Within PET-OMAD-S (machine-learned potential), IrRh in P-6m2, hexagonal is found to have an entropy at 298.15 K of 65.88 J/(mol K).

Within DFT-r2SCAN, Ca2Y2Pt3 in R-3m, rhombohedral is found to have an energy above hull (E_hull) of 50 meV per atom, a cohesive energy of 5.28 eV atom⁻¹, a N(E_F) of 0.65 per eV per atom, an unrenormalised electronic heat capacity coefficient of 10.78 mJ/(mol K²), a theoretical density of 8.45 g/cm³ and a heat of formation with spin-orbit effects included of -1.042 eV atom⁻¹.

Within r2SCAN+U, Ni2PdNpO8 in Cmmm, orthorhombic is found to have an energy above hull (E_hull) of 96 meV per atom, a N(E_F) of 0.16 per eV per atom, an unrenormalised electronic heat capacity coefficient of 4.4 mJ/(mol K²), a theoretical density of 7.35 g/cm³ and a Fermi-level DOS including spin-orbit effects of 0.17 per eV per atom.

K2ZnO2 in Ibam, orthorhombic was studied in r2SCAN+rVV10, harmonic, at constant volume, where its r2SCAN harmonic phonon heat capacity at 298 K equals 110.5 J/(mol K).

Within DFT-r2SCAN, V3NiGa4 in Pmn2_1, orthorhombic is found to have an energy above hull (E_hull) of 98 meV per atom, a cohesive energy of 3.99 eV atom⁻¹, a N(E_F) of 0.38 per eV per atom, an unrenormalised electronic heat capacity coefficient of 7.28 mJ/(mol K²) and a theoretical density of 7.34 g/cm³.

PdCuSb2 in P-3m1 was studied in DFT-PBEsol, where its entropy at 298.15 K equals 164.48 J/(mol K).

Within DFT-r2SCAN, Ti4AgN2 in Cmcm, orthorhombic is found to have an energy above hull (E_hull) of 113 meV per atom, a cohesive energy of 5.59 eV atom⁻¹, a N(E_F) of 0.44 per eV per atom, an unrenormalised electronic heat capacity coefficient of 7.21 mJ/(mol K²) and a theoretical density of 6.08 g/cm³.

Within DFT-r2SCAN, Nb2NiSi2 in Immm, orthorhombic is found to have an energy above hull (E_hull) of 0.0 meV per atom, a cohesive energy of 6.14 eV atom⁻¹, a N(E_F) of 0.24 per eV per atom, an unrenormalised electronic heat capacity coefficient of 2.85 mJ/(mol K²) and a theoretical density of 7.07 g/cm³.

Within r2SCAN+rVV10, melt-quenched amorphous AlBaSiON (27.3 at.% Al, 8.8 at.% Ba, 7.9 at.% Si, 37 at.% O and 19 at.% N) (remark: a learned potential made the glass) is found to have a vibrational entropy S_vib at 300 K of 1.94 k_B per atom and a zero-point energy of 86.7 meV per atom.

Ba2SrRuO6 in I4/m, tetragonal was studied in DFT-r2SCAN, where its heat capacity C_v at 50 K equals 60 J/(mol K), its heat capacity C_v at 100 K equals 116 J/(mol K), its heat capacity C_v at 200 K equals 179 J/(mol K), its heat capacity C_v at 298 K equals 210 J/(mol K), its heat capacity C_v at 600 K equals 238 J/(mol K) and its heat capacity C_v at 1000 K equals 245 J/(mol K).

Dy3Ni13B2 in P6/mmm, hexagonal was studied in DFT-r2SCAN, where its heat capacity C_v at 50 K equals 99 J/(mol K), its heat capacity C_v at 100 K equals 241 J/(mol K), its heat capacity C_v at 200 K equals 360 J/(mol K), its heat capacity C_v at 298 K equals 401 J/(mol K), its heat capacity C_v at 600 K equals 436 J/(mol K) and its heat capacity C_v at 1000 K equals 445 J/(mol K).

Zr2Rh3Al in P6_3/mmc, hexagonal was studied in DFT-r2SCAN, where its energy above hull (E_hull) equals 85 meV per atom, its cohesive energy equals 6.12 eV atom⁻¹, its N(E_F) equals 0.66 per eV per atom, its unrenormalised electronic heat capacity coefficient equals 9.30 mJ/(mol K²) and its theoretical density equals 8.80 g/cm³.

Within DFT-r2SCAN, Cs2Pt3O8 in C2/m, monoclinic is found to have an entropy of lattice vibrations at 50 K of 46 J/(mol K), an entropy of lattice vibrations at 100 K of 109 J/(mol K), an entropy of lattice vibrations at 200 K of 218 J/(mol K), an entropy of lattice vibrations at 298 K of 309 J/(mol K), an entropy of lattice vibrations at 600 K of 506 J/(mol K) and an entropy of lattice vibrations at 1000 K of 663 J/(mol K).

Within PBEsol+DMFT, RuAl3 in P63/mmc (-2% biaxial strain in the (11-20) plane) is found to have an electronic specific heat coefficient C_el/T of 2.592 mJ/(mol K²).

Within DFT-r2SCAN, Sc2As in P4/nmm, tetragonal is found to have an energy above hull (E_hull) of 2 meV per atom, a cohesive energy of 4.75 eV atom⁻¹, a N(E_F) of 0.59 per eV per atom, an unrenormalised electronic heat capacity coefficient of 4.17 mJ/(mol K²) and a theoretical density of 4.59 g/cm³.

Within DFT-r2SCAN, NiIrSi2 in Pmm2 is found to have an energy above hull (E_hull) of 140 meV per atom, a cohesive energy of 5.78 eV atom⁻¹, a N(E_F) of 0.29 per eV per atom, an unrenormalised electronic heat capacity coefficient of 2.72 mJ/(mol K²), a theoretical density of 10.22 g/cm³ and a heat of formation with spin-orbit effects included of -0.484 eV atom⁻¹.